Calculated properties

r2SCAN predicts that NaIr(HF₂)₂F₂ (C2/m) has a calculated energy gap of 2.41 eV.
PBEsol0 gives rock-salt strontium selenide (at 8 GPa) a calculated energy gap of 3.56 eV. As measured, SrSe (NaCl type, Fm-3m) at ambient pressure has a band gap of 3.81 eV (single crystal, 2 K, indirect, X conduction band to Γ valence band).
r2SCAN gives KBH₄ (potassium tetrahydroborate) (R3m) (no spin) a calculated energy gap of 6.54 eV.
GW (G0W0@PBE) gives CaF2 (Fm-3m) (+2% biaxial strain in the (111) plane, other dimensions held) a calculated energy gap of 10.37 eV. Measurements on unstrained CaF2 (Fm-3m) find a band gap of 12.6 eV.
HSE06+D3 gives K5P3S8 (P1) a calculated energy gap of 3.78 eV.
DD-r²SCANH with spin-orbit coupling predicts that Ag₃Mg₂TaO₆ (P6₃22) has a calculated energy gap of 3.41 eV.
r2SCAN predicts that Zr2TiSb (I-4) has a calculated energy gap of 0.00 eV.
HSE06 gives NaIn(CO₃)₂ (C2/c) a calculated energy gap of 5.62 eV.
HSE06@PBE predicts that ordered Mg₀.₂₅Cd₀.₅Zn₀.₂₅Te (P3m1) has a calculated energy gap of 1.80 eV.
HSE06 gives CsAuSe (Cmcm) a calculated energy gap of 2.60 eV.
r2SCAN predicts that IrRhAl₂ (P4/mmm) has a calculated energy gap of 0.00 eV.
GW (G0W0@r²SCAN) gives Ba₂LaN₂Cl (Pc) (start: r²SCAN) a calculated energy gap of 2.15 eV.